Simulation summary

- Tl₂GaSnSe₄ (space group C2): r2SCAN+rVV10 unit cell volume 444.3 Å³, number of formula units Z 2, volume per atom 27.77 Å³
- YHf₃N₄ (space group Cmmm): r2SCAN unit cell volume 195.2 Å³, number of formula units Z 2
- Ti₂PtCuAl₂ (space group P-6m2): r2SCAN cell volume 89.67 Å³, number of atoms in the cell 6
- Ga₃As₂Bi (space group I-4m2): r2SCAN unit cell volume (Z = 2) 307.3 Å³, volume per atom 25.61 Å³
- C16H24F4CuN2 (space group C2): r2SCAN+D3(BJ) unit cell volume (Z = 2) 803.7 Å³, volume per atom 8.550 Å³
- Ga6P3Sb2As (space group C2): r2SCAN volume of the conventional unit cell (Z = 2) 559.5 Å³
- InLiO (space group P4/mmm): LDA volume of the conventional unit cell 38.48 Å³, number of formula units Z 1
- HfCo₃B (space group P4/mbm): r2SCAN volume of the conventional unit cell (Z = 4) 224.4 Å³
- Ba₃IrO₆ (space group C2/m): HSE06 conventional cell volume 334.8 Å³, number of formula units Z 2
- SnGe2S3 (space group Immm): PBE cell volume V 260.7 Å³, number of atoms in the cell 12
- rhombohedral NaNbO₃ (space group R3c): r2SCAN unit cell volume (hexagonal axes) 359.1 Å³, number of formula units Z 6
- HfZr2N4 (space group Fd-3m): r2SCAN cell volume V (56 atoms) 755.4 Å³
- HfGeTe (space group P4/nmm): r2SCAN volume of the unit cell 128.5 Å³, number of atoms in the cell 6
- TcTe₂O₆ (space group Pmmn): r2SCAN unit-cell volume (18 atoms) 248.8 Å³
- RbFeInF₆ (space group Imma): PBE+U unit cell volume 658.1 Å³, number of formula units Z 4
- zinc-blende InP: AFQMC unit cell volume 202.0 Å³, number of formula units Z 4
- hexagonal La2O2S (space group P-3m1): PBEsol volume of the unit cell (5 atoms) 96.25 Å³
- Na₂CeYSe₄ (space group C2/m): SevenNet-0+D3(BJ) (machine-learned potential) unit-cell volume (16 atoms) 409.0 Å³
- η2-AlCu (space group C2/m): EAM (force field) cell volume (20 atoms) 268.8 Å³, volume per atom 13.44 Å³
- Tl₂CdGeO₄ (space group I-4): PBEsol cell volume (Z = 2) 273.8 Å³
- Ge₁₁Sn (space group Cm): r2SCAN unit-cell volume (24 atoms) 571.7 Å³
- NaLiP2O6 (space group C222): HSE06 cell volume 273.8 Å³, number of formula units Z 2, volume per atom 13.69 Å³
- Li₅MnO₆ (space group P-3): r2SCAN+U unit cell volume 209.3 Å³, number of atoms in the cell 24, volume per atom 8.720 Å³
- Ti2Cu4Ni2B (space group I4/mmm): HSE06 unit cell volume (Z = 2) 217.2 Å³, volume per atom 12.07 Å³